Simulation summary

When Fe7(AsO4)6 [P-1] is calculated with r2SCAN+U, the electron density of states mass is 13 m_e, the effective density of conduction states at 300 K is 1.2e+21 per cm³, the distance to the next conduction band of its spin is 0.08 eV, the hole density of states mass is 23 m_e, the effective density of valence states at 300 K is 2.7e+21 per cm³ and the distance to the next valence band of its spin is 0.00 eV.
We ran r2SCAN on Ag3AlS3 [P21/c] and found that its electron density of states mass is 0.25 m_e, its effective density of conduction states at 300 K is 3.1e+18 per cm³, its distance to the next conduction band is 1.11 eV, its hole mass is 0.76 m_e, its hole density of states mass is 0.88 m_e and its effective density of valence states at 300 K is 2.1e+19 per cm³.
We ran r2SCAN on 4H-zinc monoselenide [P63mc] and found that its electron density of states mass is 0.13 m_e, its effective density of conduction states at 300 K is 1.2e+18 per cm³, its distance to the next conduction band is 0.96 eV, its hole mass is 0.98 m_e, its hole density of states mass is 1.6 m_e and its effective density of valence states at 300 K is 4.9e+19 per cm³. When ZnSe (zincblende, F-43m) is measured, the hole mass is 0.6 m_e.
We ran r2SCAN on the cesium barium bismuth oxide CsBa2BiO5 [Immm] and found that its electron density of states mass is 0.86 m_e, its effective density of conduction states at 300 K is 2e+19 per cm³, its distance to the next conduction band is 2.82 eV, its hole mass is 3.1 m_e, its hole density of states mass is 6.4 m_e and its effective density of valence states at 300 K is 4.1e+20 per cm³.
We ran r2SCAN+U on the actinium cobalt iridium oxide AcCoIrO6 [P312] and found that its electron density of states mass is 3.9 m_e, its effective density of conduction states at 300 K is 2e+20 per cm³, its distance to the next conduction band of its spin is 0.43 eV, its hole mass is 7.4 m_e, its hole density of states mass is 9.9 m_e and its effective density of valence states at 300 K is 7.8e+20 per cm³.
When FeHCl4 [P21/m] is calculated with r2SCAN+U+rVV10, the electron density of states mass is 20 m_e, the effective density of conduction states at 300 K is 2.3e+21 per cm³, the distance to the next conduction band of its spin is 0.00 eV, the hole mass is 8.8 m_e, the hole density of states mass is 9.9 m_e and the effective density of valence states at 300 K is 7.8e+20 per cm³.
We ran r2SCAN on the rubidium aluminum titanium oxide RbAlTiO4 [Pna21] and found that its electron density of states mass is 3.3 m_e, its effective density of conduction states at 300 K is 1.5e+20 per cm³, its distance to the next conduction band is 0.00 eV, its hole mass is 7.4 m_e, its hole density of states mass is 11 m_e and its effective density of valence states at 300 K is 8.9e+20 per cm³.
We ran r2SCAN+rVV10 on C6H4CuN4O2 [P21/c] and found that its electron density of states mass is 12 m_e, its effective density of conduction states at 300 K is 1e+21 per cm³, its distance to the next conduction band of its spin is 0.10 eV, its hole mass is 49 m_e, its hole density of states mass is 14 m_e and its effective density of valence states at 300 K is 1.4e+21 per cm³.